First-principles data

Crystal, Symmetry, Functional, Remark, Result
BaZn3O4, I-42m, r²SCAN+rVV10, -, net moment 0.00 μB/formula unit
Ge3WN4, No. 173, r²SCAN, -, net magnetisation per formula unit 0.00 μB
VAlN2, No. 115, GGA-PBEsol, another spin order may be lower, magnetic moment per formula unit 1.62 μB
anti-CdCl2-type Cs2O, -, r²SCAN, -, total magnetic moment 0.00 μB per formula unit
Cu2CoNi, I-4m2, revPBE, another spin order may be lower, net magnetisation per formula unit 2.13 μB
orthoferrite YbFeO3, No. 62, HSEsol, in its own antiferromagnetic order, net moment per formula unit 0.00 μB
ilmenite-type NiMnO3, -, r²SCAN+U, -, magnetic moment per formula unit 1.0 μB
Cs2MnSnO4, No. 82, r²SCAN+U, -, magnetic moment 0.00 μB per formula unit